Simulation summary

Within MACE-MPA-0 (machine-learned potential), Mn4FeAl5 [P4/mmm] is found to have a unit cell volume of 130.2 Å³ and a number of formula units Z of 1.
Hf4As8O27 [P1] was studied in DFT-r2SCAN, where its cell volume V equals 615.4 Å³ and its number of formula units Z equals 1.
BaSrWMoO8 [I-4] was studied in r2SCANh, where its volume of the conventional unit cell equals 375.8 Å³, its number of formula units Z equals 2 and its volume per atom equals 15.66 Å³.
B2NSb [R3m] was studied in PET-OMat-S (machine-learned potential), where its unit cell volume (hexagonal axes) equals 145.5 Å³ and its number of formula units Z equals 3.
Se [P3121] was studied in PBE+D3(BJ), where its unit cell volume (3 atoms) equals 73.28 Å³.
SrCaPt2Cd [Imm2] was studied in HISS+SOC, where its volume of the unit cell equals 237.1 Å³ and its number of atoms in the cell equals 10.
Within PBE+D3(BJ), rhombohedral Sb2Se3 [R-3m] is found to have a unit cell volume (hexagonal axes, 15 atoms) of 393.9 Å³.
Within r2SCAN+rVV10, AlB3N2Sb2 [P3m1] is found to have a unit cell volume (Z = 1) of 116.6 Å³.
In2AlTe3 [C2/m] was studied in HSE06+D3, where its unit cell volume (24 atoms) equals 827.2 Å³.
Within DFT-r2SCAN, Mo3AlGa2Sb3 [Fmm2] is found to have a conventional cell volume of 617.5 Å³, a number of atoms in the cell of 36 and a volume per atom of 17.15 Å³.
Within PBE+D3(BJ), Ag2CdGeSe4 [P1] is found to have a unit cell volume of 421.7 Å³, a number of atoms in the cell of 16 and a volume per atom of 26.36 Å³.
Within DFT-r2SCAN, Ba4Mg2PdAuSn4 [Imm2] is found to have a unit cell volume of 802.5 Å³, a number of formula units Z of 2 and a volume per atom of 33.44 Å³.